Formula & Symmetry & Case & Method & Tensile surface stress averaged over directions [N/m] \\
\hline
Sc$_{7}$C$_{5}$ & No. 12 & (101) surface plane, Sc-terminated, with Sc and Sc beneath & r²SCAN & 1.7 \\
Bi$_{8}$Se$_{3}$ & No. 166 & (01-12) surface plane, terminated by half a layer of Se, with Bi beneath & r2SCAN+rVV10 & 0.1 \\
AgCuIn2Se4 & I-42m & (102) surface, ending in Se over AgCuIn2Se2 & r2SCAN+rVV10 & 0.5 \\
CaRu$_{2}$As$_{2}$ & No. 139 & (101) surface plane, terminated by half a layer of Ca, with Ru beneath & r²SCAN & 0.3 \\